Crystal	Symmetry	Case	Theory	Result	experimental value
orthorhombic Ca2Al3Ge	#25	-	r²SCAN	E_form -0.39 eV per atom	-
(100) BC8 Si surface	-	terminated by Si over Si	r²SCAN	directionally averaged tensile surface stress -0.2 N/m	-
cubic Li3Ga	#225	in the Li3Au lattice	r²SCAN	mean nearest-neighbor separation 2.709 Å; average distance from the Ga site to its 8 nearest neighbors 2.709 Å	-
B1 CaTe	-	-	GGA-PBE	E_form -1.66 eV per atom	formation enthalpy -272.1 kJ/mol
rhombohedral ordered ScSe0.2S0.8	#166	-	GGA-PBEsol	logarithmically averaged phonon energy ħω_log 18.1 meV; London penetration depth λL in the clean limit 51 nm; ξ_clean 85 nm; spread of SC gap Δ(k) over the FS 49 %; λ⟨ω²⟩ 313 meV²	-
tetragonal TiRuRhAl	#99	-	TPSS	computed electronic band gap 0.00 eV	-
triclinic Ni2RhSe4	#2	-	r²SCAN	ε2 at 0.5 eV excluding the intraband (Drude) term 39; ε2 at 0.75 eV excluding the intraband (Drude) term 39; ε2 at 1 eV excluding the intraband (Drude) term 30; ε2 at 1.25 eV excluding the intraband (Drude) term 25; ε2 at 1.5 eV excluding the intraband (Drude) term 22; ε2 at 2 eV excluding the intraband (Drude) term 19	-
In0.25Al0.75P/GaAs on GaAs(001)	-	-	HSE06 + SOC	conduction band offset of GaAs with respect to In0.25Al0.75P 0.078 eV; valence band offset of In0.25Al0.75P with respect to GaAs -0.823 eV; computed energy gap of In0.25Al0.75P 2.049 eV; computed energy gap of GaAs 1.304 eV	-